compound & space group & case & functional & remark & result \\
\hline
Zr3NiPt2ZnGa2 & Amm2 & - & DFT (r2SCAN) & - & main component Vzz of the EFG tensor at Ni 3.58 ×10²¹ V/m²; Ni quadrupolar asymmetry parameter ηQ 0.77; unsigned quadrupole coupling constant (QCC) of Ni 14.0 MHz; highest nuclear quadrupole resonance frequency of nickel 7.68 MHz; main component Vzz of the EFG tensor at Zn -1.54 ×10²¹ V/m²; Zn quadrupolar asymmetry parameter ηQ 0.95 \\
Ni₆RuGa & Fmmm, no. 69 & - & r2SCAN + SOC & - & net spin magnetization 0.58 T \\
CsNa₂Cl₃·2H₂O & C2/c, no. 15 & - & DFT (r2SCAN) & - & C46 -1.2 GPa \\
amorphous Hf57Si35Sr8 oxide & - & - & r2SCAN+rVV10 & a learned potential made the glass & Cahill-Watson-Pohl minimum thermal conductivity at T = 300 K 0.88 W/m·K; Cahill-Pohl lower limit to the thermal conductivity at high T 0.97 W/m·K; longitudinal speed of sound 4.68 km/s; vT 2.51 km/s \\
NpCl₃ & P6₃/m, no. 176 & - & r2SCAN+rVV10 & - & magnetic moment 0.00 μB per atom \\
Sr₃In₉Al₂ & Immm, no. 71 & - & DFT (r2SCAN) & - & real part of the dielectric constant at a wavelength of 633 nm -7.9; imaginary part of the dielectric function at 633 nm 29 \\
In₂Se₃ & Imm2, no. 44 & T = 300 K & r2SCAN+rVV10 & - & κL along a in a single 100 nm grain 3.4 W/m·K; lattice thermal conductivity along the b axis within a single 100 nm grain 1.3 W/m·K; intragrain lattice thermal conductivity along c for a grain size of 100 nm 1.3 W/m·K \\
ScMg₂Co & P4mm, no. 99 & - & DFT (r2SCAN) & - & first-neighbor distance r(Sc–Co) 2.65 Å; first-neighbor distance r(Mg–Co) 2.72 Å; nearest-neighbour Mg–Mg distance 3.16 Å \\